DFT results

fluorite-type SnO₂ (space group Fm-3m, #225)
functional: MACE-MPA-0 (machine-learned potential)
relative total energy (Fd-3m phase taken as zero): 17.80 meV per atom